DFT results

* Sb3SeS3 in P-1, 121Sb Mössbauer spectroscopy: r²SCAN+rVV10 average isomer shift relative to InSb -5.07 mm/s
* V7Rh in I4/mmm, -2% biaxial strain in the (001) plane: DFT-r2SCAN mean in-plane stress σ_∥ (positive = tensile) -7.652 GPa
* AgYBaTe3 in Cmcm: strained cells' stresses (r²SCAN+rVV10) longitudinal modulus M passed to AMSET 68 GPa
* TiCaSiO5 in C2/c, H interstitial (H(i)): r²SCAN with HSE06 band edges (remark: further charges may be stable) no. of unpaired e⁻ (charge +1) 0.00, no. of unpaired e⁻ (charge 0) 1